orthorhombic Ca₃Al₂Si₂ [Immm] by r²SCAN → unit cell volume (14 atoms) 342.7 Å³, volume per atom 24.48 Å³
monoclinic Au₂HgSnS₃Te [Cm] by PBEsol → unit cell volume (Z = 2) 409.1 Å³
Y4C2F [R3m] by HSE06 → unit cell volume (hexagonal axes, 21 atoms) 425.7 Å³
orthorhombic BiInSb₂Se₆ [Imm2] by PET-OMAD-S (machine-learned potential) → unit cell volume 509.7 Å³, number of atoms in the cell 20, volume per atom 25.48 Å³